DFT results

Ag1 Li1 Mo1 O4 (#82) / mBEEF / unit cell volume 224.4 Å³ / number of formula units Z 2
Ag1 Hf1 Zr4 (#123) / LDA / cell volume V 122.8 Å³ / number of formula units Z 1
Ir1 Pt2 Sb2 Y5 (#63) / r2SCAN+rVV10 / cell volume 990.0 Å³ / number of atoms in the cell 40
zinc-blende CuCl (#216) / PBEsol / cell volume 147.7 Å³ / number of formula units Z 4 / volume per atom 18.47 Å³
Ca7BeMn8Te8O48 (P3) / r2SCAN+U / unit cell volume 891.4 Å³ / number of formula units Z 1
Br1 N1 W1 (#187) / rVV10 / unit cell volume 92.68 Å³ / number of atoms in the cell 6 / volume per atom 15.45 Å³
Ba8 Hf1 O48 Sr8 Ti15 (#107) / r2SCANh / cell volume 1992 Å³ / number of formula units Z 2 / volume per atom 12.45 Å³
Al4B2O (Cm) / PBEsol / cell volume (Z = 4) 422.4 Å³